{"compound": "KZnCrO4F", "space_group": "Pna21", "method": "DFT-r2SCAN", "average sound velocity vm [km/s]": 3.05, "longitudinal sound velocity along the fastest direction [km/s]": 5.11, "lowest elastic wave velocity along any direction [km/s]": 2.45, "acoustic impedance Z (polycrystal) [MRayl]": 15.8, "minimum lattice thermal conductivity at 300 K (Cahill model) [W/(m·K)]": 0.85}